crystal, symmetry, method, result
ordered SnS0.2Te0.8, #166, GAM, "cell volume (hexagonal axes, 30 atoms) 1027 Å³; volume per atom 34.22 Å³"
Cs2CaSnF6, #225, r2SCAN, volume of the unit cell 793.2 Å³; number of formula units Z 4
Ta5Mn4Ir, #123, PBEsol, unit cell volume (10 atoms) 142.6 Å³
InGaN2, #115, PET-OMat-S (machine-learned potential), unit-cell volume 55.25 Å³; number of formula units Z 1
Ti45Se16, #12, r2SCAN, volume of the unit cell 2009 Å³; number of formula units Z 2
CoNi, #221, MEAM (force field), unit cell volume (2 atoms) 22.09 Å³
Li5SrIr2, #123, r2SCAN, cell volume (8 atoms) 126.6 Å³
NiPd2, C2/m, r2SCAN, conventional cell volume (Z = 4) 165.8 Å³